Computed values

When Cs₂AgAlI₆ (space group Fm3̄m) is calculated with r2SCAN+rVV10, the E_form is -1.06 eV per atom. When fluorite-type EuCl₂ is calculated with r2SCAN meta-GGA, the E_form is -2.75 eV per atom. When EuCl2 (Pnma) is measured, the formation enthalpy is -195.8 kcal/mol (298 K, solution calorimetry). When MnSnO₄ (space group P2₁2₁2) is calculated with r2SCAN+U, the E_form is -1.83 eV per atom. When BiNbS₂ (space group R3m) is calculated with DFT (PBEsol), the E_form is -0.86 eV per atom. When Pd₆In₂B (space group Fm3̄m) is calculated with r2SCAN meta-GGA, the E_form is -0.53 eV per atom. We ran HSE06+D3 on ZrCl₃ (space group C2/m) and found that its E_form is -1.99 eV per atom. Experiment gives ZrCl3 (phase not stated) a formation enthalpy of -179 kcal/mol (single crystal, 298.15 K). When Li2BaZnSbAs (space group C2/m) is calculated with DFT (PBE), the E_form is -0.75 eV per atom. When BeAs2 (space group I41/amd) is calculated with r2SCAN meta-GGA, the E_form is -0.22 eV per atom. When CaPu₂O₆ (space group C2/c) is calculated with r2SCAN meta-GGA, the E_form is -3.20 eV per atom. When MgTeSe (space group P2₁3) is calculated with r2SCAN+rVV10, the E_form is -0.86 eV per atom. We ran r2SCAN meta-GGA on RbC₈ (space group P6/mmm) and found that its E_form is -0.05 eV per atom. In experiments on RbC8 (Fddd), the formation enthalpy is -47.8 kJ/mol. We ran r2SCAN+rVV10 on CsLiAg₂Po₂ (space group C2/m) and found that its E_form is -0.58 eV per atom. When ThUAl₆ (space group P6̄m2) is calculated with DFT (PBE), the E_form is -0.24 eV per atom. When shandite-type Ni₃In₂S₂ is calculated with RPBE (remark: doubtful: it includes the strain energy of another functional's geometry), the E_form is -0.28 eV per atom. We ran DFT (PBE) on SmCoO₃ perovskite and found that its E_form is -2.22 eV per atom. We ran DFT (PBE) on CaRhAlSi2 (space group P4/nmm) and found that its E_form is -0.62 eV per atom. We ran DFT (PBE) on n = 2 Ruddlesden–Popper Sr₃Ti₂O₇ and found that its E_form is -3.09 eV per atom. When SnSiO₄ (space group P2) is calculated with WC (remark: doubtful: it includes the strain energy of another functional's geometry), the E_form is -2.06 eV per atom. We ran r2SCAN meta-GGA on KVO₃ (space group Amm2) and found that its E_form is -2.50 eV per atom. Experimentally, KVO3 (orthorhombic, Pbcm) has a formation enthalpy of -1170 kJ/mol, or -2.425 eV/atom. We ran r2SCAN meta-GGA on β-B₂O₃ and found that its E_form is -2.53 eV per atom. Measurements on B2O3 (amorphous, vitreous) find a formation enthalpy of -1252.2 kJ/mol (298 K). When AlB₂ (space group P6/mmm) is calculated with PW91, the E_form is -0.08 eV per atom. In the lab, it shows a formation enthalpy of -16 kcal/mol (298 K). When hexagonal ZrO is calculated with r2SCAN meta-GGA, the E_form is -2.90 eV per atom. When MgMnO2(OH)2 (space group Fdd2) is calculated with PBE+U, the E_form is -1.85 eV per atom. When Co₂VSn (space group Fm3̄m) is calculated with r2SCAN meta-GGA, the E_form is -0.08 eV per atom.